Computed values

| formula | space group | method | average linear thermal expansion coefficient at 300 K [ppm/°C] | Grüneisen γ(300 K) | isobaric heat capacity at 300 K [J/(mol K)] | standard entropy at 298.15 K [J/(mol K)] | measured |
|---|---|---|---|---|---|---|---|
| rock-salt TaC | - | PBEsol | 5.156 | 1.913 | 37.28 | 40.74 | linear thermal expansion coefficient = 6.29 10⁻⁶/K (293 to 1373 K), heat capacity = 36.8 J/(mol K) (298.15 K), standard entropy = 42.258 J/(mol K) (298 K) |
| ZnCdTe2 | P-4m2 | PET-OMAD-S (machine-learned potential) | 7.783 | 0.777 | 97.32 | 175.36 | - |